MgGeN<sub>2</sub> (magnesium germanium nitride) in P3m1, trigonal, +0.75% (0001) biaxial strain | PBEsol on HSE06 bands+SOC | isotropic average of the electron mobility at T = 300 K: 573.4 cm²/Vs | average electron mobility μ<sub>e</sub> parallel to the strain plane at 300 K: 621.8 cm²/Vs | electron drift mobility at 300 K, perpendicular to the strain plane: 476.8 cm²/Vs